thorium nitride fluoride [F-43m] by r2SCAN meta-GGA => unit cell volume (12 atoms) 184.1 Å³
In5SbTe9 [P31m] by r²SCAN+D3(BJ) => cell volume V (Z = 1) 481.8 Å³, volume per atom 32.12 Å³
HfTa2Nb5 [R3m] by r2SCAN meta-GGA => unit cell volume (hexagonal axes, Z = 3) 443.3 Å³, volume per atom 18.47 Å³
Zr4W [I4/m] by DFT (PBEsol) => unit cell volume 206.9 Å³, number of atoms in the cell 10
Li2WO4-IV [C2/c] by r²SCAN+D3(BJ) => unit cell volume 282.4 Å³, number of atoms in the cell 28
TlV2Se2F [P4/mmm] by r2SCAN meta-GGA => unit-cell volume (6 atoms) 126.5 Å³
Eu8In3 [P-1] by r2SCAN meta-GGA => volume of the conventional unit cell (22 atoms) 772.6 Å³
ScCo2Tl [Pmma] by DFT (PBEsol) => unit-cell volume 129.9 Å³, number of atoms in the cell 8
BaYCuCoO5 [P4mm] by r²SCAN+rVV10 => volume of the conventional unit cell (Z = 1) 111.7 Å³, volume per atom 12.41 Å³
NbPd4Pt4 [I4/mmm] by MS2 => conventional cell volume (Z = 2) 268.7 Å³
Au2SnBi [Pmma] by PET-MAD-S 1.6 (machine-learned potential) => unit cell volume 195.0 Å³, number of formula units Z 2
MgAg2SiS4 [P-42m] by mBEEF => volume of the unit cell 175.3 Å³, number of atoms in the cell 8, volume per atom 21.91 Å³
VNi3Se4 [P-43m] by DFT (PBEsol) => unit cell volume 151.3 Å³, number of formula units Z 1, volume per atom 18.91 Å³
CuAgAuAl [F-43m] by r2SCAN meta-GGA => unit-cell volume 240.8 Å³, number of atoms in the cell 16
Al2BiSbO8 [Cmmm] by DFT (PBEsol) => cell volume 258.2 Å³, number of atoms in the cell 24
BNbO4 [I-4] by PET-OMat-S (machine-learned potential) => volume of the conventional unit cell 225.9 Å³, number of atoms in the cell 12
RbCeTe2 [R-3m] by r2SCAN meta-GGA => unit cell volume (hexagonal axes, Z = 3) 488.5 Å³
NaCd2InSe4 [I-42m] by DFT (PBEsol) => volume of the unit cell 467.9 Å³, number of formula units Z 2
molybdic oxide [P4/ncc] by HSE06 hybrid DFT => cell volume (Z = 4) 224.6 Å³, volume per atom 14.04 Å³
AgTcCl6 [Pc] by r²SCAN+rVV10 => conventional cell volume 367.2 Å³, number of formula units Z 2
Bi4SeSTe4 [Pm] by PET-MAD-S 1.6+D3(BJ) (machine-learned potential) => conventional cell volume (10 atoms) 324.1 Å³, volume per atom 32.41 Å³
SrAgP [P-6m2] by mBEEF => unit cell volume (Z = 1) 71.65 Å³
LuZrHgGa2 [P4_2/mnm] by DFT (PBE) => volume of the conventional unit cell (20 atoms) 408.2 Å³
Ga5AlSb6 [R3] by MACE-MPA-0 (machine-learned potential) => volume of the conventional unit cell (hexagonal axes, Z = 3) 1070 Å³, volume per atom 29.74 Å³